Calculated properties

compound  symmetry  functional  result
CsH2PO4  P2_1  r2SCAN  O 2p electron count per atom (filled states) 5.1; O 2p-band center vs. VBM (occupied states) -2.68 eV
Mn3Cr3Te8  R-3m  r2SCAN+rVV10  Te 5p electron count per atom (filled states) 4.6; occupied Te 5p band centre relative to E_F -3.09 eV
Cs2TlYbF6  Fm-3m  r2SCAN  Yb 5d electron count per atom (filled states) 1.1; Yb 5d-band center vs. VBM (occupied states) -3.88 eV; Yb 4f electron count per atom (filled states) 13; Yb 4f-band center vs. VBM (occupied states) -1.28 eV; F 2p electron count per atom (filled states) 5.7; F 2p-band center vs. VBM (occupied states) -3.26 eV
RhPdSn2  Pmc2_1  r2SCAN  Rh 4d electron count per atom (filled states) 8.5; occupied Rh 4d band centre relative to E_F -2.55 eV; Pd 4d electron count per atom (filled states) 9.3; occupied Pd 4d band centre relative to E_F -3.48 eV; Sn 5s electron count per atom (filled states) 1.4; occupied Sn 5s band centre relative to E_F -7.60 eV
La2Pd3PtGa2  P3m1  r2SCAN  Pt 5d electron count per atom (filled states) 8.9; occupied Pt 5d band centre relative to E_F -3.57 eV; Ga 4s electron count per atom (filled states) 1.2; occupied Ga 4s band centre relative to E_F -6.90 eV; Ga 4p electron count per atom (filled states) 2.1; occupied Ga 4p band centre relative to E_F -3.01 eV
Al3Sn(BO3)4  R32  r2SCAN  B 2p electron count per atom (filled states) 1.0; B 2p-band center vs. VBM (occupied states) -6.90 eV; O 2p electron count per atom (filled states) 5.0; O 2p-band center vs. VBM (occupied states) -5.15 eV
Fr2TlVF6  R-3m  r2SCAN+U  F 2p electron count per atom (filled states) 5.7; F 2p-band center vs. VBM (occupied states) -4.44 eV
La2Mn3IrSi4  P-4m2  r2SCAN  Ir 5d electron count per atom (filled states) 8.1; occupied Ir 5d band centre relative to E_F -3.47 eV; Si 3p electron count per atom (filled states) 3.1; occupied Si 3p band centre relative to E_F -3.46 eV
Ti3GaC  Cmmm  r2SCAN  C 2p electron count per atom (filled states) 3.4; occupied C 2p band centre relative to E_F -3.83 eV
CePdSb2  P4/nmm  r2SCAN  Ce 5d electron count per atom (filled states) 2.2; occupied Ce 5d band centre relative to E_F -2.56 eV; Ce 4f electron count per atom (filled states) 1.2; occupied Ce 4f band centre relative to E_F -0.43 eV; Pd 4d electron count per atom (filled states) 9.3; occupied Pd 4d band centre relative to E_F -3.18 eV
BaPb(CO3)2  C2/c  r2SCAN  C 2p electron count per atom (filled states) 1.4; C 2p-band center vs. VBM (occupied states) -5.78 eV; O 2p electron count per atom (filled states) 4.8; O 2p-band center vs. VBM (occupied states) -2.97 eV
Cs2CoI4  Pnma  r2SCAN+U+rVV10  Cs 5p electron count per atom (filled states) 6.0; Cs 5p-band center vs. VBM (occupied states) -7.32 eV; Co 3d electron count per atom (filled states) 7.4; Co 3d-band center vs. VBM (occupied states) -3.44 eV; I 5p electron count per atom (filled states) 5.6; I 5p-band center vs. VBM (occupied states) -1.10 eV
LaAgAl2Si  Imm2  r2SCAN  Al 3p electron count per atom (filled states) 2.2; occupied Al 3p band centre relative to E_F -3.70 eV; Si 3p electron count per atom (filled states) 3.0; occupied Si 3p band centre relative to E_F -3.64 eV
Zr2Fe5SiB2  Pm  r2SCAN  Zr 4d electron count per atom (filled states) 3.1; occupied Zr 4d band centre relative to E_F -2.77 eV; Fe 3d electron count per atom (filled states) 6.9; occupied Fe 3d band centre relative to E_F -2.09 eV; Si 3p electron count per atom (filled states) 3.0; occupied Si 3p band centre relative to E_F -4.01 eV
Rb2UO2S2  C2/m  r2SCAN+rVV10  O 2p electron count per atom (filled states) 4.4; O 2p-band center vs. VBM (occupied states) -3.40 eV; S 3p electron count per atom (filled states) 4.7; S 3p-band center vs. VBM (occupied states) -0.86 eV
Cu2SBr2  C2/m  r2SCAN  Cu 3d electron count per atom (filled states) 9.7; occupied Cu 3d band centre relative to E_F -1.83 eV; S 3p electron count per atom (filled states) 4.4; occupied S 3p band centre relative to E_F -4.31 eV; Br 4p electron count per atom (filled states) 5.5; occupied Br 4p band centre relative to E_F -3.37 eV
LaAu3Zn  Pnma  r2SCAN  Zn 3d electron count per atom (filled states) 10; occupied Zn 3d band centre relative to E_F -7.57 eV
Ba7B4Se13  C2/c  r2SCAN+rVV10  Ba 5p electron count per atom (filled states) 6.0; Ba 5p-band center vs. VBM (occupied states) -12.19 eV; B 2p electron count per atom (filled states) 2.3; Se 4p electron count per atom (filled states) 4.9; Se 4p-band center vs. VBM (occupied states) -1.68 eV
C13H17NO  P21  r2SCAN+rVV10  N 2p electron count per atom (filled states) 3.8; N 2p-band center vs. VBM (occupied states) -4.79 eV
Y3FeGe3  C2/m  r2SCAN  Ge 4p electron count per atom (filled states) 3.1; occupied Ge 4p band centre relative to E_F -2.64 eV
C18H16CoN14O2  P-1  r2SCAN+rVV10  N 2p electron count per atom (filled states) 3.4; N 2p-band center vs. VBM (occupied states) -4.72 eV; H 1s electron count per atom (filled states) 0.6; H 1s-band center vs. VBM (occupied states) -7.36 eV
CsAgIrF6  C2  r2SCAN  F 2p electron count per atom (filled states) 5.6; F 2p-band center vs. VBM (occupied states) -4.63 eV
Pd3BiP  Imma  r2SCAN  Pd 4d electron count per atom (filled states) 9.2; occupied Pd 4d band centre relative to E_F -3.36 eV; Bi 6s electron count per atom (filled states) 1.9; occupied Bi 6s band centre relative to E_F -11.01 eV; Bi 6p electron count per atom (filled states) 3.0; occupied Bi 6p band centre relative to E_F -3.50 eV
Ba3Mn2TiO9  P6_3/mmc  r2SCAN+U  Ba 5p electron count per atom (filled states) 5.9; Ba 5p-band center vs. VBM (occupied states) -10.18 eV; Mn 3d electron count per atom (filled states) 4.8; Mn 3d-band center vs. VBM (occupied states) -3.74 eV; Ti 3d electron count per atom (filled states) 2.0; Ti 3d-band center vs. VBM (occupied states) -3.00 eV
Ca2YRhO6  P2_1/c  r2SCAN  Y 4d electron count per atom (filled states) 1.3; occupied Y 4d band centre relative to E_F -3.33 eV; Rh 4d electron count per atom (filled states) 6.6; occupied Rh 4d band centre relative to E_F -4.36 eV; O 2p electron count per atom (filled states) 5.0; occupied O 2p band centre relative to E_F -2.84 eV
Y3Ir2PtZn3  P-62m  r2SCAN  Zn 3d electron count per atom (filled states) 10; occupied Zn 3d band centre relative to E_F -7.28 eV
Mg2Pt5In  Pbam  r2SCAN  Pt 5d electron count per atom (filled states) 9.2; occupied Pt 5d band centre relative to E_F -3.04 eV; In 5s electron count per atom (filled states) 1.2; occupied In 5s band centre relative to E_F -6.73 eV; In 5p electron count per atom (filled states) 2.5; occupied In 5p band centre relative to E_F -3.88 eV
C8H10KNO6S  P-1  r2SCAN+rVV10  N 2p electron count per atom (filled states) 3.7; N 2p-band center vs. VBM (occupied states) -5.82 eV; H 1s electron count per atom (filled states) 0.6; H 1s-band center vs. VBM (occupied states) -5.91 eV; S 3p electron count per atom (filled states) 1.3; S 3p-band center vs. VBM (occupied states) -6.92 eV
CrFe3As4  Pm  r2SCAN  Cr 3d electron count per atom (filled states) 5.1; occupied Cr 3d band centre relative to E_F -2.26 eV; Fe 3d electron count per atom (filled states) 6.8; occupied Fe 3d band centre relative to E_F -2.76 eV; As 4s electron count per atom (filled states) 1.7; occupied As 4s band centre relative to E_F -11.80 eV
CsNp2F8  C2/m  r2SCAN+U  F 2p electron count per atom (filled states) 5.5; occupied F 2p band centre relative to E_F -5.35 eV
V2GaGe2  Cmce  r2SCAN  Ge 4s electron count per atom (filled states) 1.4; occupied Ge 4s band centre relative to E_F -8.73 eV; Ge 4p electron count per atom (filled states) 2.7; occupied Ge 4p band centre relative to E_F -3.57 eV
Ag2Ta2O3F6  P212121  r2SCAN  Ag 4d electron count per atom (filled states) 10; Ag 4d-band center vs. VBM (occupied states) -0.49 eV; Ta 5d electron count per atom (filled states) 2.2; Ta 5d-band center vs. VBM (occupied states) -4.87 eV; O 2p electron count per atom (filled states) 4.9; O 2p-band center vs. VBM (occupied states) -3.18 eV